DFT results

DFT (PBE) gives VWN2 (P-6m2, No. 187) a volume of the conventional unit cell of 38.14 Å³ and a number of formula units Z of 1.
PET-OMAD-S (machine-learned potential) gives La3CP (Cmcm, No. 63) a volume of the conventional unit cell of 462.9 Å³, a number of atoms in the cell of 20 and a volume per atom of 23.14 Å³.